First-principles data

Q: What does hybrid DFT (HSE06) give for monoclinic rubidium hexachloroantimonate(V) (RbSbCl$_6$) in C2/c, monoclinic?
A: The computed smallest direct gap is 3.41 eV.

Q: What does DFT (r2SCAN) give for rubidium sodium rhodium fluoride (Rb2NaRhF6) in Fm-3m?
A: The computed smallest direct gap is 2.60 eV.